DFT results

Cu1 I2 O2 Sr2 (I4/mmm) was studied in r²SCAN+U+rVV10, where its size of the Cu NMR quadrupolar coupling C_Q equals 55.7 MHz, its position of the highest-frequency peak in the copper NQR spectrum equals 27.8 MHz, its electric field gradient V_zz at O equals 11.1 ×10²¹ V/m², its (V_xx − V_yy)/V_zz at the O site equals 0.28, its size of the O NMR quadrupolar coupling C_Q equals 6.87 MHz and its position of the highest-frequency peak in the oxygen NQR spectrum equals 2.03 MHz.

Within r2SCAN, CuCrRhSe4 (Imma) is found to have a size of the Cr NMR quadrupolar coupling C_Q of 2.20 MHz, a position of the highest-frequency peak in the chromium NQR spectrum of 1.13 MHz, an electric field gradient V_zz at Rh of 2.31 ×10²¹ V/m² and a (V_xx − V_yy)/V_zz at the Rh site of 1.

Within r2SCAN, Ge1 Hf3 N1 (Cmcm) is found to have a size of the N NMR quadrupolar coupling C_Q of 0.747 MHz and a position of the highest-frequency peak in the nitrogen NQR spectrum of 0.731 MHz.

Within r²SCAN+rVV10, As1 Cl3 F6 S1 (P212121) is found to have a size of the S NMR quadrupolar coupling C_Q of 29.6 MHz and a position of the highest-frequency peak in the sulfur NQR spectrum of 14.8 MHz.